Computed values

| compound | space group | functional | result |
|---|---|---|---|
| tetragonal ErCo2B2 | I4/mmm | PBE | cell volume V 115.4 Å³; number of atoms in the cell 10 |
| monoclinic CaMoS4 | C2/m | vdW-DF3-opt2 | unit-cell volume 625.7 Å³; number of formula units Z 4 |